DFT results

Formula  Space group  Method  Result
antiperovskite MgCo3C  Pm-3m  MACE-MPA-0 (machine-learned potential)  cell volume V 53.62 Å³; number of atoms in the cell 5
Ni5Pt4  No. 12  SevenNet-l3i5 (machine-learned potential)  unit cell volume (Z = 2) 237.5 Å³; volume per atom 13.19 Å³
Sn2RhTb  No. 63  GGA-PBE  unit-cell volume (16 atoms) 355.7 Å³; volume per atom 22.23 Å³
Al2Mg3Bi2Te3  No. 44  r²SCAN  volume of the conventional unit cell 663.0 Å³; number of formula units Z 2; volume per atom 33.15 Å³
ZnRb2F6  No. 225  GGA-PBEsol  volume of the conventional unit cell (36 atoms) 600.1 Å³
HgMg2O3  No. 12  MACE-MPA-0 (machine-learned potential)  volume of the unit cell (24 atoms) 279.7 Å³
D023 Al3Hf  No. 139  r²SCAN  volume of the conventional unit cell 269.6 Å³; number of formula units Z 4
HfTi2PtAu2Al3  Amm2  r²SCAN+SOC  unit-cell volume 304.2 Å³; number of formula units Z 2; volume per atom 16.90 Å³
B3 ZnO  -  WC  unit cell volume (Z = 4) 94.05 Å³
GaInZn4Y6  No. 12  r²SCAN  unit cell volume 560.5 Å³; number of formula units Z 2
Ga3AgBa4  No. 25  r²SCAN  cell volume V (8 atoms) 281.6 Å³; volume per atom 35.20 Å³
GaCsSe3  No. 9  GGA-PBEsol  unit-cell volume 649.0 Å³; number of formula units Z 4; volume per atom 32.45 Å³
FeV  No. 221  LDA  unit-cell volume 22.11 Å³; number of formula units Z 1
Zn4Mg4TeSSe6  No. 8  GGA-PBEsol  volume of the unit cell (32 atoms) 782.4 Å³
PdCs2Se2  No. 71  HSEsol  cell volume V 311.6 Å³; number of formula units Z 2; volume per atom 31.16 Å³
ScHf4Ir3Pt2Sn2Bi2Te  Cm  r²SCAN  unit-cell volume 647.4 Å³; number of formula units Z 2